| formula | symmetry | theory | result |
|---|---|---|---|
| TlIn3Br4 | Cmmm | r2SCAN | cell volume V (Z = 2) 586.2 Å³ |
| gaspéite (NiCO₃) | - | r2SCAN | cell volume V (hexagonal axes, Z = 6) 267.5 Å³ |
| ordered Ga₀.₅Al₀.₅Sb₀.₀₆₂₅As₀.₅P₀.₄₃₇₅ | P1, No. 1 | r²SCANh | cell volume V 702.1 Å³; number of atoms in the cell 32 |
| AgAlTiSe₄ | I-4, No. 82 | HSE06 | cell volume V (14 atoms) 373.7 Å³ |
| RbGd₂CuO₄ | P-3m1, No. 164 | r²SCAN+U+rVV10 | cell volume V (Z = 1) 133.4 Å³ |
| BaHgSe₂ | Pmc2₁, No. 26 | r2SCAN | cell volume V (16 atoms) 508.8 Å³; volume per atom 31.80 Å³ |
| ordered Mo₃As₀.₇₅P₀.₂₅ | Fm-3, No. 202 | r2SCAN | cell volume V (64 atoms) 953.7 Å³; volume per atom 14.90 Å³ |
| CoCuIn | I4mm, No. 107 | BEEF-vdW | cell volume V (6 atoms) 87.89 Å³ |
| SrPdAlSi₂ | I-4m2, No. 119 | r2SCAN | cell volume V (Z = 2) 186.5 Å³ |
| Ag₁₆Al₈ReB₇Se₃₂ | P-4, No. 81 | HSEsol | cell volume V (Z = 1) 1379 Å³ |
| KGdCo₂O₆ | P4/mmm, No. 123 | PBEsol | cell volume V 104.8 Å³; number of formula units Z 1 |
| Rb2C2O4 | Pbam | r²SCAN+rVV10 | cell volume V 249.3 Å³; number of atoms in the cell 16 |